First-principles data

We ran r²SCAN+U on K2NiF4-type Rb2NiF4 (at 300 K) and found that its median free path (heat carriers) is 27 nm, its median speed (heat carriers) is 2.2 km/s and its median lifetime (heat carriers) is 7.9 ps.

When Sc2Te3 (Fddd) (at 300 K) is calculated with r²SCAN+rVV10, the median free path (heat carriers) is 72 nm, the median speed (heat carriers) is 1.9 km/s and the median lifetime (heat carriers) is 34 ps.

We ran r²SCAN+U on MnFeSiO4 (Pnma) (at 600 K) and found that its median free path (heat carriers) is 6.1 nm, its median speed (heat carriers) is 3.3 km/s and its median lifetime (heat carriers) is 1.7 ps.

When BaMo2(P2O7)2 (C2/c) (at 600 K) is calculated with r²SCAN+U, the median free path (heat carriers) is 3.4 nm, the median speed (heat carriers) is 2.5 km/s and the median lifetime (heat carriers) is 1.3 ps.

We ran r²SCAN+U on Be3Mn4Si3O12S (P-43n) (at 300 K) and found that its median free path (heat carriers) is 180 nm, its median speed (heat carriers) is 3.4 km/s and its median lifetime (heat carriers) is 40 ps.

When OsTe2 (Pnnm) (at 300 K) is calculated with r²SCAN, the median free path (heat carriers) is 85 nm, the median speed (heat carriers) is 2.4 km/s and the median lifetime (heat carriers) is 37 ps.

When Sr2FeTaO6 (P21/c) (at 600 K) is calculated with r²SCAN+U, the median free path (heat carriers) is 1.4 nm, the median speed (heat carriers) is 2.5 km/s and the median lifetime (heat carriers) is 0.80 ps.

We ran r²SCAN+rVV10 on As2Se3 (P-1) (at 300 K) and found that its median free path (heat carriers) is 11 nm, its median speed (heat carriers) is 1.3 km/s and its median lifetime (heat carriers) is 8.0 ps.

When Pd7Se4 (P21212) (at 300 K) is calculated with r²SCAN, the median free path (heat carriers) is 15 nm, the median speed (heat carriers) is 1.7 km/s and the median lifetime (heat carriers) is 7.3 ps.

When HfTiS6 (Pm) (at 300 K) is calculated with r²SCAN+rVV10, the median free path (heat carriers) is 52 nm, the median speed (heat carriers) is 2.6 km/s and the median lifetime (heat carriers) is 17 ps.

We ran r²SCAN on YMoN3 (C2/c) (at 300 K) and found that its median free path (heat carriers) is 29 nm, its median speed (heat carriers) is 3.0 km/s and its median lifetime (heat carriers) is 9.1 ps.

When Mn2SiSe4 (Pnma) (at 600 K) is calculated with r²SCAN, the median free path (heat carriers) is 11 nm, the median speed (heat carriers) is 2.1 km/s and the median lifetime (heat carriers) is 4.4 ps.

When CrNbO4 (C2/m) (at 600 K) is calculated with r²SCAN+U, the median free path (heat carriers) is 34 nm, the median speed (heat carriers) is 3.7 km/s and the median lifetime (heat carriers) is 7.1 ps.

We ran r²SCAN on GaSi23 (Pm-3n) (at 300 K) and found that its median free path (heat carriers) is 43 nm, its median speed (heat carriers) is 4.0 km/s and its median lifetime (heat carriers) is 9.5 ps.

When Na3Ca2BiO6 (Fddd) (at 600 K) is calculated with r²SCAN, the median free path (heat carriers) is 21 nm, the median speed (heat carriers) is 3.2 km/s and the median lifetime (heat carriers) is 5.1 ps.

We ran r²SCAN on Ca2LaRuO6 (Pc) (at 300 K) and found that its median free path (heat carriers) is 29 nm, its median speed (heat carriers) is 3.2 km/s and its median lifetime (heat carriers) is 7.4 ps.

When SrCo2V2O8 (I41cd) (at 600 K) is calculated with r²SCAN+U, the median free path (heat carriers) is 5.7 nm, the median speed (heat carriers) is 2.7 km/s and the median lifetime (heat carriers) is 2.4 ps.